| Formula | Space group | Functional | Result |
|---|---|---|---|
| Na3Sc3Te2Se4 | R3m | DFT (r2SCAN) | volume of the conventional unit cell (hexagonal axes, 36 atoms) 898.9 Å³ |
| Ta3ZrC4 | No. 166 | DFT (r2SCAN) | cell volume V (hexagonal axes, Z = 3) 276.7 Å³ |
| NiAs-type TiS | - | DFT-PBEsol | unit cell volume 57.06 Å³; number of formula units Z 2 |
| B2 RuSi | - | SCAN | volume of the unit cell 24.25 Å³; number of atoms in the cell 2 |
| WMoO6 | Cmmm | DFT-PBE | volume of the conventional unit cell 732.1 Å³; number of formula units Z 6 |
| Ag3AsO3 | No. 161 | DFT-PBEsol | unit cell volume (hexagonal axes, 42 atoms) 577.7 Å³; volume per atom 13.75 Å³ |
| InSb | No. 63 | optB88-vdW | cell volume V 728.1 Å³; number of atoms in the cell 24 |
| Zn2PdLa6 | No. 189 | DFT (r2SCAN) | volume of the conventional unit cell 263.4 Å³; number of atoms in the cell 9 |
| HfPt2S6 | P-31m | rev-vdW-DF2 | unit cell volume (Z = 1) 187.1 Å³ |
| K2Mg(CO3)(HCO3)2·H2O | No. 1 | PBE0 | conventional cell volume (20 atoms) 251.8 Å³ |
| Sn8PtZn3 | No. 221 | SevenNet-l3i5 (machine-learned potential) | conventional cell volume (12 atoms) 305.2 Å³; volume per atom 25.43 Å³ |
| Co7Zr4Ge6 | No. 229 | DFT (r2SCAN) | volume of the unit cell (Z = 2) 479.2 Å³; volume per atom 14.10 Å³ |